First-principles data

Task: estimate the r²SCAN+rVV10 result for rhombohedral AlF₃(10-14) on top of cubic AlP(110).
Answer: work of separation per unit area 1.00 J/m², shortest interatomic distance across the interface 1.85 Å and interface dipole potential 0.984 eV

Q: What does r²SCAN+rVV10 give for orthorhombic GeS(100) on top of tetragonal AlInP₂(100) [zincblende (110)]?
A: The work of separation per unit area is 0.41 J/m², the shortest interatomic distance across the interface is 2.38 Å and the interface dipole potential is -0.28 eV.

Task: estimate the r²SCAN+rVV10 result for tetragonal AgInS₂(101) on top of hexagonal WSe₂(0001).
Answer: work of separation per unit area 0.266 J/m², shortest interatomic distance across the interface 3.10 Å and interface dipole potential 0.289 eV

Task: estimate the r²SCAN+rVV10 result for cubic Ti₂C(100) on top of cubic NiMnSb(100).
Answer: work of separation per unit area 3.65 J/m², shortest interatomic distance across the interface 1.86 Å and Φ(Ti₂C) − Φ(NiMnSb) 0.21 eV